Computed values

ZnAu$_{2}$Cu$_{5}$ (I4/mmm) / r²SCAN / plasma frequency ω$_{p}$: 8.10 eV / root-mean-square Fermi velocity: 10.9 ×10⁵ m/s / electrical resistivity times electron MFP: 8.32 ×10⁻¹⁶ Ω m² / min. plasma freq.: 7.61 eV / maximum plasma energy ħω_p: 8.33 eV / electrical resistivity times electron mean free path (ρ·λ) for transport along the best axis: 7.82 ×10⁻¹⁶ Ω m²
Sc2CuAl3 (Pmm2) / r²SCAN / reflectivity at 450 nm: 43 % / reflectivity at 550 nm: 47 % / reflectivity at 633 nm: 56 % / reflectivity at 650 nm: 57 %
GaSiP (R3m) / PET-OMat-S (machine-learned potential) / K$_{0}$: 80 GPa
Sc$_{5}$S$_{6}$ (C2/m) / r²SCAN / cell volume per atom: 19.0 Å³ per atom
TiSiAs (P4/nmm) / r²SCAN (remark: metallic, and in good metals electrons carry most of the heat) / Pugh's ratio B/G: 1.33 / longitudinal sound velocity: 7.12 km/s / S-wave velocity V$_{S}$: 4.36 km/s / average speed of sound: 4.82 km/s / Debye temperature θ$_{D}$: 573 K / minimum phonon thermal conductivity: 1.4 W/(m·K)
Al$_{3}$In$_{2}$P$_{4}$Sb (R3m), +1% (11$\bar{2}$0) biaxial strain / GFN1-xTB (tight binding) / ΔE vs. the undeformed cell: 1.463 meV/atom / average in-plane stress (σ$_{xx}$ + σ$_{yy}$)/2 (tensile > 0): 1.081 GPa
P63/mmc Ru(10-10) on Fm-3m MgSe(100) / r2SCAN+rVV10 / shortest distance across the interface: 2.62 Å / interfacial dipole energy: 1.79 eV
RuZnLa$_{2}$O$_{6}$ (P2$_{1}$/m) / r²SCAN / mean Bader basin volume V$_{Bader}$ of La: 17.6 Å³ / mean Bader basin volume V$_{Bader}$ of Zn: 8.3 Å³ / mean Bader basin volume V$_{Bader}$ of Ru: 10.8 Å³ / mean Bader basin volume V$_{Bader}$ of O: 11.9 Å³
Ti2Sb (Pnma) / r²SCAN / principal EFG component V$_{zz}$ at the Sb site: 4.91 ×10²¹ V/m² / (V$_{xx}$ − V$_{yy}$)/V$_{zz}$ at the Sb site: 0.69 / absolute value of the nuclear quadrupole coupling constant of antimony: 64.5 MHz / highest pure quadrupole resonance frequency of antimony: 18.0 MHz
Cs3KS4 (Immm) / r2SCAN+rVV10 / magnetization M: 0.00 μ_B/atom
AlAgHg$_{2}$Te$_{4}$ (I$\bar{4}$2m) / r2SCAN+rVV10 / cell volume per atom: 32.5 Å³ per atom
MnLi$_{2}$SiSe$_{4}$ (I$\bar{4}$2m) / PBEsol / magnetization M: 0.62 μ_B/atom
Al$_{3}$VSc$_{2}$ (R$\bar{3}$m) / r²SCAN / electronic density of states at the Fermi level N(E$_{F}$): 0.52 per eV per atom
scandium metaphosphate (ScP$_{3}$O$_{9}$) (Cc) / HSE06 / calculated minimum direct energy gap: 7.39 eV / calculated energy gap including spin-orbit interaction: 7.39 eV
Ga$_{2}$RbKF$_{6}$ (P1) / vdW-DF2 / K$_{0}$: 23 GPa
Cu$_{3}$PdRh (Cm) / r²SCAN / Rh 4d partial density of states at the Fermi level per eV per Rh atom: 1.58 / Pd 4d partial density of states at the Fermi level per eV per Pd atom: 0.54 / Cu 3d partial density of states at the Fermi level per eV per Cu atom: 0.20
AlMgLa$_{3}$S$_{7}$ (P6$_{3}$), Sc$_\text{Mg}$ center, in the growth limit that most favours this defect / r2SCAN with HSE06 band edges / E$_{f}$(q = +1, E$_{F}$ = E$_{VBM}$): -2.23 eV / E$_{f}$(q = 0, E$_{F}$ = E$_{VBM}$): 0.44 eV / E$_{f}$(q = -1, E$_{F}$ = E$_{VBM}$): 3.80 eV
Pu$_{3}$URb$_{3}$S$_{8}$ (R$\bar{3}$m) / r2SCAN+rVV10 / local magnetic moment on U: 1.94 Bohr magnetons / local magnetic moment on Pu: 4.74 Bohr magnetons
bismuth orthoborate (BiBO$_{3}$) (P2$_{1}$/c) / r²SCAN / high-frequency dielectric constant ε$_{∞}$ (r2SCAN): 4.21
CeRu2Si2 (I4/mmm), (001) surface, ending in Si over 2 Ru / r²SCAN / workfunction: 5.07 eV
AlZnON (Pmc2$_{1}$), evaluated at temperature T = 300 K / r²SCAN / cubic anharmonic force as a percentage of the harmonic force at classical thermal displacements: 16 / 4ph percentage of the scattering rate of heat-carrying modes: 9 / percentage contribution of tunneling to thermal conductivity: 1
ZnAuNi$_{2}$ (I4/mmm) / r²SCAN / mean Fermi speed: 3.174 10⁵ m/s
Pt2CuAl3 (P-3m1) / HSE06 / ΔH$_{f}$: -0.90 eV/atom
Cs2AgMnSe4 (Fddd) / r2SCAN+rVV10 / resistivity–mean free path product along the worst axis: 862 ×10⁻¹⁶ Ω m² / spin polarization of the current: 99 %
KAsTeO$_{6}$ (P312) / r2SCAN + spin-orbit coupling / SOC-induced valence-band spin splitting: 2 meV / SOC-induced conduction-band spin splitting: 0.00 meV
RuMgGe (P4/nmm) / r²SCAN / interband imaginary permittivity ε″ at 3 eV: 9.6 / interband imaginary permittivity ε″ at 5 eV: 9.2
half-Heusler titanium cobalt antimonide (F$\bar{4}$3m) / HSE06 / ΔH$_{f}$: -0.55 eV/atom
In$_{2}$Ba$_{3}$P$_{4}$ (C2/c), V$_\text{P}$ center, Wyckoff site 8f, x = 0.16, y = 0.09, z = 0.57 / r2SCAN+rVV10 with HSE06 band edges / zero-phonon line for hole capture in charge state 0: 0.94 eV / d$_{FC}$ (hole capture, initial charge state 0): 0.35 eV / average phonon energy for hole capture in charge state 0: 22 meV / HR factor S, lower limit (h⁺ capture, charge state 0): 16.1 / crossing-point barrier for nonradiative multiphonon hole capture by the center in charge state 0: 0.25 eV / PL band maximum ħω_max for radiative capture of a VBM hole in charge state 0: 0.59 eV
In$_{2}$TiHf$_{9}$ (P4/mmm) / r²SCAN / Fermi-level density of states g(E$_{F}$) in the presence of SOC: 0.91 per eV per atom
Sn$_{8}$Ga$_{3}$In$_{3}$ (Immm), 119Sn Mössbauer spectrum / r²SCAN / mean isomer shift δ with respect to CaSnO$_{3}$ or SnO$_{2}$: 2.72 mm/s
Cd$_{2}$Lu (P6/mmm) / r²SCAN / reflectivity at 450 nm: 48 % / reflectivity at 550 nm: 50 % / reflectivity at 633 nm: 61 % / reflectivity at 650 nm: 62 %
CaLi$_{4}$Sb$_{2}$ (R$\bar{3}$m) / r²SCAN / hole effective mass (harmonic mean over directions): 0.297 m₀